crystal & space group & case & method & remark & result \\
\hline
orthorhombic BiF$_3$ & - & hole-type charge carriers & r2SCAN with spin–orbit coupling & - & S (600 K, doping 1e+18 cm⁻³) 805 μV/K; S (600 K, doping 1e+19 cm⁻³) 606 μV/K; S (600 K, doping 1e+20 cm⁻³) 408 μV/K; S (600 K, doping 1e+21 cm⁻³) 210 μV/K \\
Ca2ZnAl7 & P-4m2 & - & r2SCAN meta-GGA & - & distance between nearest aluminum atoms 2.55 Å; closest Zn–Al contact distance 2.61 Å; closest Ca–Al contact distance 3.27 Å \\
triclinic Ag$_3$Au$_4$Ga$_4$ & P-1 & - & r2SCAN meta-GGA & - & hyperbolic bandwidth 0.00 eV; average interband ε₂ between 800 and 2500 nm 61 \\
tetragonal Ti$_3$NiZn$_2$ & P4/mmm & - & r2SCAN meta-GGA & - & 3d orbital population per Ti atom (occupied states) 3.1; centroid of the occupied Ti 3d PDOS (E$_F$ = 0) -1.76 eV; 3d orbital population per Ni atom (occupied states) 8.8; centroid of the occupied Ni 3d PDOS (E$_F$ = 0) -2.55 eV; 3d orbital population per Zn atom (occupied states) 9.9; centroid of the occupied Zn 3d PDOS (E$_F$ = 0) -7.44 eV \\
La2Zn6Ge3 & P-62m & neutral Ge vacancy, Ge-rich & r2SCAN meta-GGA & - & formation energy before relaxation 2.46 eV \\
AgAlSiSe4 & I-4 & Se vacancy, in the growth that favours it most & r2SCAN+rVV10 with HSE06 band edges & - & defect formation energy with E$_F$ halfway between the VBM and CBM 1.73 eV \\
tetragonal LaYMg$_2$ & P4/mmm & - & r2SCAN meta-GGA & - & interband ε$_2$ at 0.5 eV 46; interband ε$_2$ at 0.75 eV 31; interband ε$_2$ at 1 eV 34; interband ε$_2$ at 1.25 eV 30; interband ε$_2$ at 1.5 eV 24; interband ε$_2$ at 2 eV 18 \\
monoclinic AgAlTeS & Cc & - & r2SCAN+rVV10 and r2SCAN & signs depend on the cell's orientation & piezoelectric tensor component e$_{31}$ -0.03 C/m2; piezoelectric tensor component e$_{32}$ 0.07 C/m2; piezoelectric tensor component e$_{33}$ 0.03 C/m2; piezoelectric tensor component e$_{35}$ 0.07 C/m2 \\
tetragonal HfAu$_2$ & I4/mmm & at the lattice parameters of TiAu$_2$ & r2SCAN meta-GGA & - & lowest optical phonon frequency at Γ (imaginary shown as negative) 122.6 cm^-1 \\
KSn4(PO4)3 & R3c & - & r2SCAN meta-GGA & - & frequency of the most intense IR-active phonon 988 cm^-1; integrated intensity of the strongest infrared absorption band 3854 km/mol; total infrared absorption intensity 17085 km/mol; highest longitudinal-optic (LO) polar mode frequency 1114 cm^-1 \\
orthorhombic ZrWB$_4$ & Immm & - & HSE06 hybrid DFT & - & electronic DOS in a window of about ±0.2 eV centered on the Fermi energy 0.214 states/eV per atom \\
orthorhombic BaAg$_2$CrS$_4$ & I222 & - & r2SCAN meta-GGA & - & electron DOS mass m$_{de}$ 4.3 m_e; electron effective density of states (Nc) at room temperature 2.3e+20 per cm³; E(next same-spin CB) − E(lowest CB) 0.11 eV; energy offset to the CBM of the other spin channel 0.72 eV; effective mass of holes 0.53 m_e; effective hole mass for density of states calculations 0.48 m_e \\
orthorhombic ordered CdTe$_{0.75}$Se$_{0.25}$ & Pmm2 & - & HSE06 with spin–orbit coupling & - & S$_{undoped}$(600 K) -680 μV/K; S$_{undoped}$(900 K) -452 μV/K \\
Nb$_{0.5}$Cr$_{0.5}$ & Im-3m & statistically disordered mixed crystal & r2SCAN meta-GGA & - & mean nearest-neighbour Nb–Nb distance 2.77 Å; mean nearest-neighbour Nb–Cr distance 2.73 Å; mean nearest-neighbour Cr–Cr distance 2.68 Å \\
orthorhombic Y$_4$Sb$_3$Bi & Cmmm & - & PET-OMat-S (machine-learned potential) & - & volume 30.4 Å³ per atom \\
orthorhombic BaMgSi (001) & Pnma & terminated by Ba over Si & r2SCAN meta-GGA & - & outward shift δz of outer Ba atoms with respect to mid-slab 0.50 Å \\
orthorhombic CaAlO(BO$_3$) & Ccc2 & - & r2SCAN meta-GGA & - & shear elastic modulus 29.7 GPa; tensile modulus 80.6 GPa; Poisson's ratio 0.36; density 2.61 g/cm3; incompressibility K 93.4 GPa; Ranganathan–Ostoja-Starzewski anisotropy index 1.6 \\
cubic W$_2$MnRu & Fm-3m & - & PBEsol+DMFT & - & largest lasting magnetic moment of any d shell in the paramagnetic regime 1.712 μB; highest instantaneous on-site magnetic moment of the d electrons 2.445 μB \\
K2Na3Pb & R-3m & - & r2SCAN meta-GGA & - & volume 39.9 Å³ per atom \\
tetragonal VPd$_6$In & P4/mmm & - & r2SCAN meta-GGA & - & distance between nearest palladium atoms 2.72 Å; closest V–Pd contact distance 2.72 Å; closest Pd–In contact distance 2.78 Å \\
orthorhombic Mg$_2$ZnBi$_2$ & Ibam & - & r2SCAN+rVV10 & - & interband ε$_2$ at 3 eV 29; interband ε$_2$ at 5 eV 6.1 \\
rhombohedral Li$_2$ZnOsO$_6$ & R3 & - & r2SCAN+rVV10 & - & magnetic moment 0.00 μB/atom \\
SrZr0.25Sn0.75O3 & Pnma & random alloy & HSE06 hybrid DFT & - & calculated SOC-corrected band gap 4.40 eV; calculated smallest valence-to-conduction band separation at the same k-point 4.57 eV \\
tetragonal Fe$_5$Si$_3$ & I4/mcm & - & r2SCAN meta-GGA & - & Fermi-level density of states 0.37 per eV per atom \\